We ran r2SCAN meta-GGA on VMo4 (R-3m) and found that its conventional cell volume (hexagonal axes, Z = 3) is 227.0 Å³ and its volume per atom is 15.13 Å³.